DFT results

1. I-43d Sc4C3(100) on Fm-3m ScN(100): r2SCAN+rVV10 with HSE06 band edges valence-band offset (Sc4C3 minus ScN) 1.09 eV, conduction-band offset (Sc4C3 minus ScN) 1.14 eV
2. CuAlS2(101) [I-42d] on top of CaP(10-10) [P-62m]: r2SCAN+rVV10 with HSE06 band edges valence-band offset (CuAlS2 minus CaP) -1.28 eV, conduction-band offset (CuAlS2 minus CaP) 0.83 eV
3. AgInTe2(001) [I-42d] on top of Ag2O(100) [Pn-3m]: r2SCAN+rVV10 with HSE06 band edges valence-band offset (AgInTe2 minus Ag2O) 0.07 eV, conduction-band offset (AgInTe2 minus Ag2O) -0.16 eV
4. P-3m1 MgCl2(0001) on R-3m KTbS2(0001), fit 2: r2SCAN+rVV10 with HSE06 band edges (remark: 4f levels left out) valence-band offset (MgCl2 minus KTbS2) -6.29 eV, conduction-band offset (MgCl2 minus KTbS2) -2.43 eV
5. Pnma SrZnO2(001) on I-42d ZnSnAs2(101): r2SCAN+rVV10 with HSE06 band edges valence-band offset (SrZnO2 minus ZnSnAs2) -2.69 eV, conduction-band offset (SrZnO2 minus ZnSnAs2) 0.522 eV
6. GaAs(110) [F-43m] on top of ZnSiAs2(110) [I-42d]: r2SCAN+rVV10 with HSE06 band edges (remark: not checked against measurements) valence-band offset (GaAs minus ZnSiAs2) 0.17 eV, conduction-band offset (GaAs minus ZnSiAs2) -0.22 eV
7. GaPO4(10-12) [P3_121] on top of NdPdBi(110) [F-43m]: r2SCAN+rVV10 with HSE06 band edges (remark: 4f levels left out) valence-band offset (GaPO4 minus NdPdBi) -4.35 eV, conduction-band offset (GaPO4 minus NdPdBi) 2.15 eV
8. P4mm PbTiO3(100) on P-4m2 Si3Ge(210) [diamond structure (310)]: r2SCAN+rVV10 with HSE06 band edges valence-band offset (PbTiO3 minus Si3Ge) -2.16 eV, conduction-band offset (PbTiO3 minus Si3Ge) -0.126 eV
9. BaAu2O4(110) [I4_1/a] on top of AlAs(110) [F-43m]: r2SCAN+rVV10 with HSE06 band edges valence-band offset (BaAu2O4 minus AlAs) -1.17 eV, conduction-band offset (BaAu2O4 minus AlAs) -0.15 eV
10. K3Bi(0001) [P6_3/mmc] on top of Ge(111) [Fd-3m]: r2SCAN+rVV10 with HSE06 band edges valence-band offset (K3Bi minus Ge) -0.221 eV, conduction-band offset (K3Bi minus Ge) -0.722 eV
11. BaF2(111) [Fm-3m] on top of Li3P(0001) [P6_3/mmc], lattice match 2: r2SCAN+rVV10 with HSE06 band edges valence-band offset (BaF2 minus Li3P) -5.86 eV, conduction-band offset (BaF2 minus Li3P) 1.69 eV
12. NbRuSb(110) [F-43m] on top of As2Se3(010) [P2_1/c]: r2SCAN+rVV10 with HSE06 band edges valence-band offset (NbRuSb minus As2Se3) 0.634 eV, conduction-band offset (NbRuSb minus As2Se3) -0.337 eV
13. ZnAl2Te4(100) [I-4] on top of PbSe(100) [Fm-3m]: r2SCAN+rVV10 with HSE06 band edges valence-band offset (ZnAl2Te4 minus PbSe) -1.76 eV
14. CdSe(110) [F-43m] on top of CaPtO3(110) [Cmcm]: r2SCAN+rVV10 with HSE06 band edges valence-band offset (CdSe minus CaPtO3) -0.372 eV, conduction-band offset (CdSe minus CaPtO3) -2.09 eV
15. KNO3(11-20) [R3m] on top of CuGaSe2(101) [I-42d]: r2SCAN+rVV10 with HSE06 band edges valence-band offset (KNO3 minus CuGaSe2) -3.77 eV, conduction-band offset (KNO3 minus CuGaSe2) -0.0760 eV
16. R-3c Ga2O3(01-12) on F-43m ZnS(110): r2SCAN+rVV10 with HSE06 band edges valence-band offset (Ga2O3 minus ZnS) -2.24 eV, conduction-band offset (Ga2O3 minus ZnS) -1.01 eV
17. HfO2(100) [Pca2_1] on top of GeAsSe(001) [Pnna]: r2SCAN+rVV10 with HSE06 band edges valence-band offset (HfO2 minus GeAsSe) -1.85 eV, conduction-band offset (HfO2 minus GeAsSe) 1.91 eV
18. CuAlSe2(101) [I-42d] on top of AgGaS2(101) [I-42d]: HSE (remark: not checked against measurements) valence-band offset (CuAlSe2 minus AgGaS2) 0.69 eV, conduction-band offset (CuAlSe2 minus AgGaS2) 0.72 eV
19. Fd-3m Lu2Sn2O7(110) on P4mm BaTiO3(110): r2SCAN+rVV10 with HSE06 band edges valence-band offset (Lu2Sn2O7 minus BaTiO3) -1.12 eV, conduction-band offset (Lu2Sn2O7 minus BaTiO3) 0.0466 eV
20. P4/mmm Ca3BN3(110) on C2/c Y2SiO5(11-1): r2SCAN+rVV10 with HSE06 band edges valence-band offset (Ca3BN3 minus Y2SiO5) 4.19 eV, conduction-band offset (Ca3BN3 minus Y2SiO5) -1.08 eV
21. Fd-3m CoAl2O4(111) on Cmc21 Si2N2O(100): r2SCAN+rVV10 with HSE06 band edges valence-band offset (CoAl2O4 minus Si2N2O) 2.35 eV, conduction-band offset (CoAl2O4 minus Si2N2O) 0.783 eV
22. 4H SiC(11-20) on Cmc21 Si2N2O(100), fit 2: r2SCAN+rVV10 with HSE06 band edges valence-band offset (SiC minus Si2N2O) 1.20 eV, conduction-band offset (SiC minus Si2N2O) -2.31 eV
23. As2Te3(201) [C2/m] on top of WS2(0001) [P6_3/mmc]: r2SCAN+rVV10 with HSE06 band edges valence-band offset (As2Te3 minus WS2) 0.31 eV, conduction-band offset (As2Te3 minus WS2) -0.53 eV
24. Fd-3m Ge(111) on P63mc InN(10-10): r2SCAN+rVV10 with HSE06 band edges valence-band offset (Ge minus InN) 1.43 eV, conduction-band offset (Ge minus InN) 1.42 eV
25. AlAs(110) [F-43m] on top of Si3N4(10-10) [P6_3/m]: r2SCAN+rVV10 with HSE06 band edges valence-band offset (AlAs minus Si3N4) 0.65 eV, conduction-band offset (AlAs minus Si3N4) -3.16 eV
26. RbSmO2(10-14) [R-3m] on top of Cs2S3(110) [Cmc2_1]: r2SCAN+rVV10 with HSE06 band edges (remark: 4f levels left out) valence-band offset (RbSmO2 minus Cs2S3) -0.78 eV, conduction-band offset (RbSmO2 minus Cs2S3) 1.69 eV
27. AlGaAs2(100) [P-4m2] [zincblende (110)] on top of HfO2(110) [Pca2_1]: r2SCAN+rVV10 with HSE06 band edges valence-band offset (AlGaAs2 minus HfO2) 3.57 eV, conduction-band offset (AlGaAs2 minus HfO2) -0.72 eV
28. Pnma GdScO3(001) on Pm-3m BaSnO3(110): r2SCAN+rVV10 with HSE06 band edges (remark: 4f levels left out) valence-band offset (GdScO3 minus BaSnO3) 0.656 eV, conduction-band offset (GdScO3 minus BaSnO3) 4.35 eV
29. AlInP2(100) [P-4m2] [zincblende (110)] on top of CaZn2P2(10-11) [P-3m1]: r2SCAN+rVV10 with HSE06 band edges valence-band offset (AlInP2 minus CaZn2P2) -0.70 eV, conduction-band offset (AlInP2 minus CaZn2P2) -0.01 eV
30. Gd3BiO3(20-1) [C2/m] on top of CaF2(111) [Fm-3m]: r2SCAN+rVV10 with HSE06 band edges (remark: 4f levels left out) valence-band offset (Gd3BiO3 minus CaF2) 8.42 eV, conduction-band offset (Gd3BiO3 minus CaF2) -0.46 eV
31. AgInS2(103) [I-42d] on top of CuGaTe2(103) [I-42d]: r2SCAN+rVV10 (remark: not checked against measurements) valence-band offset (AgInS2 minus CuGaTe2) -0.97 eV, conduction-band offset (AgInS2 minus CuGaTe2) -0.79 eV
32. ZnCN2(110) [I-42d] on top of GaN(10-10) [P6_3mc]: r2SCAN+rVV10 with HSE06 band edges valence-band offset (ZnCN2 minus GaN) -0.86 eV, conduction-band offset (ZnCN2 minus GaN) 0.86 eV